Calculated properties

With r2SCAN+rVV10, we obtain for cubic Laves phase NdMg$_2$(110) on a cubic CoSi$_2$(110) substrate a work of separation of 2.74 J/m², a shortest distance across of 2.49 Å and a contact potential of -1.38 eV. With r2SCAN+rVV10, we obtain for cubic BaF$_2$(110) on a P-AuBr(001) substrate a work of separation of 0.234 J/m², a shortest distance across of 2.98 Å and an interface dipole of -0.167 eV.